Calculated properties

According to r²SCAN, rhombohedral C3Ge12Si (R3m) has a density of 5.274 g/cm³, a mean distance to the nearest neighbour of 2.199 Å, a lattice constant a of 3.725 Å, a lattice constant c of 73.56 Å and a mean distance from the C site to its 4 nearest neighbours of 2.165 Å.
At the r2SCAN+rVV10 level, La2PtO4 (Cmce) shows a density of 8.45 g/cm³, an energy above competing phases of 40 meV/atom and a cohesive energy of 6.57 eV/atom.
According to r²SCAN, ferroelectric LiTaO3 (R3c) has a density of 7.45 g/cm³, an energy above competing phases of -38 meV/atom and a cohesive energy of 6.56 eV/atom. Measurements on LiTaO3 (R3c) find a density of 7.45 g/cm³ (trigonal, single crystal, 298 K).
At the r²SCAN level, Ti–Cu–B glass (50 at.% Ti, 29 at.% Cu and 21 at.% B) (remark: a learned potential made the glass) shows a density of 5.66 g/cm³.
At the r2SCAN+D3(BJ) level, trigonal As3P (P-3m1) shows a density of 4.462 g/cm³, a mean distance to the nearest neighbour of 2.360 Å, a lattice constant a of 7.018 Å, a lattice constant c of 4.463 Å, a mean distance from P to its 3 nearest neighbours of 2.360 Å and a mean distance from As to its 3 nearest neighbours of 2.443 Å.
According to r²SCAN, orthorhombic CoMn3 (Immm) has a density of 7.18 g/cm³, an energy above competing phases of 46 meV/atom, a cohesive energy of 3.73 eV/atom and a states at Fermi level of 0.49 per eV per atom.
According to r2SCAN+rVV10, Y4Bi3 (I-43d) has a density of 7.95 g/cm³, an energy above competing phases of 37 meV/atom, a cohesive energy of 4.53 eV/atom and a states at Fermi level of 0.30 per eV per atom.
According to r2SCAN+U, monoclinic FeNiCs2O4 (P21) has a density of 5.09 g/cm³ and an energy above competing phases of 35 meV/atom.
According to r²SCAN, G-phase Co16Hf6Si7 has a density of 10.20 g/cm³, an energy above competing phases of -65 meV/atom, a cohesive energy of 5.66 eV/atom and a states at Fermi level of 0.39 per eV per atom.
According to r²SCAN, hexagonal Zn6Ta2Sc (P6/mmm) has a density of 9.507 g/cm³, a mean distance to the nearest neighbour of 2.565 Å, a lattice constant a of 7.354 Å, a lattice constant c of 2.980 Å and a mean distance from the Ta site to its 14 nearest neighbours of 2.878 Å.
At the r2SCAN+rVV10 level, amorphous Al0.63Hf0.3Nb0.07Ox (remark: a learned potential made the glass) shows a density of 5.635 g/cm³, a Young's modulus of 154.601 GPa, a mean coordination of the cations of 5.345, a mean bond length of 1.940 Å and a formation energy of -3.346 eV/atom.
According to r²SCAN, monoclinic In6AlAs2Bi5 (Cm) has a density of 6.588 g/cm³, a mean distance to the nearest neighbour of 2.754 Å, a lattice constant a of 15.13 Å, a lattice constant b of 4.608 Å, a lattice constant c of 13.88 Å and a β of the conventional cell of 95.81 °.
At the r²SCAN level, cobalt-boron glass (70 at.% Co and 30 at.% B) (remark: a learned potential made the glass) shows a density of 8.079 g/cm³, a mean coordination of 12.005, a mean bond length of 2.349 Å and a formation energy of -0.010 eV/atom.
At the r2SCAN+rVV10 level, hexagonal DyCsS2 (P63/mmc) shows a density of 5.24 g/cm³ and an energy above competing phases of -153 meV/atom.
At the r²SCAN level, rhombohedral Hg4Zr3Sc2B8 (R-3m) shows a density of 8.89 g/cm³, a cohesive energy of 5.26 eV/atom and a states at Fermi level of 0.208 per eV per atom.
According to HSE, monoclinic SnBa2 (C2/m) has a density of 5.12 g/cm³ and an energy above competing phases of 46 meV/atom.
At the r2SCAN+rVV10 level, amorphous zirconium hafnium oxynitride (Zr0.61Hf0.39O0.8N0.8) (remark: a learned potential made the glass) shows a density of 7.28 g/cm³.
At the optB86b-vdW level, Cu2F (R-3m) shows a density of 7.43 g/cm³, an energy above competing phases of 115 meV/atom and a states at Fermi level of 0.16 per eV per atom.
At the LAK level, trigonal ordered CaMg1.5Zn0.5P2 (P-3m1) shows a density of 2.70 g/cm³ and an energy above competing phases of 2 meV/atom.
At the r2SCAN+rVV10 level, amorphous Hf50Si50 oxide (remark: a learned potential made the glass) shows a density of 5.676 g/cm³, a Young's modulus of 101.618 GPa, a mean coordination of the cations of 5.039, a mean bond length of 1.901 Å and a formation energy of -3.291 eV/atom.
At the r2SCAN+rVV10 level, amorphous Sb60As5Se35 (remark: a learned potential made the glass) shows a density of 5.72 g/cm³.
At the r²SCAN level, tetragonal ZnP3Br2 (I-42d) shows a density of 2.63 g/cm³ and a cohesive energy of 2.83 eV/atom.
At the LAK level, tetragonal AlBe2P5 (I-4) shows a density of 2.41 g/cm³ and an energy above competing phases of 88 meV/atom.
At the r2SCAN+rVV10 level, hexagonal Zr4CsN5 (P-6m2) shows a density of 6.65 g/cm³, an energy above competing phases of 96 meV/atom, a cohesive energy of 6.49 eV/atom and a states at Fermi level of 0.16 per eV per atom.
According to r²SCAN, orthorhombic MoAu2PtO6 (Pbca) has a density of 9.91 g/cm³, an energy above competing phases of 84 meV/atom and a cohesive energy of 4.47 eV/atom.
According to r²SCAN, triclinic Ni2ScLi3 (P-1) has a density of 3.00 g/cm³, an energy above competing phases of 52 meV/atom, a cohesive energy of 3.20 eV/atom and a states at Fermi level of 0.51 per eV per atom.
According to r2SCAN+rVV10, amorphous Si0.67Ti0.15Al0.1P0.08Ox (remark: a learned potential made the glass) has a density of 2.437 g/cm³, a Young's modulus of 65.497 GPa, a mean coordination of the cations of 4.095, a mean bond length of 1.662 Å and a formation energy of -2.961 eV/atom.
According to r2SCAN+U, triclinic NiCu3O4 (P-1) has a density of 6.46 g/cm³ and an energy above competing phases of 31 meV/atom.
According to r2SCAN+U, NaMg5Ni2O8 (C2/m) has a density of 4.33 g/cm³ and an energy above competing phases of 22 meV/atom.
At the r2SCAN+rVV10 level, Sc2Ge2O7 (Fd-3m) shows a density of 5.23 g/cm³, an energy above competing phases of -27 meV/atom and a cohesive energy of 6.17 eV/atom.
According to r2SCAN+rVV10, rhombohedral KSbTe2 (R-3m) has a density of 4.93 g/cm³, an energy above competing phases of -12 meV/atom and a cohesive energy of 2.79 eV/atom.
According to r2SCAN+rVV10, GaCsSe2-mC16 has a density of 4.50 g/cm³, an energy above competing phases of 24 meV/atom and a cohesive energy of 3.46 eV/atom.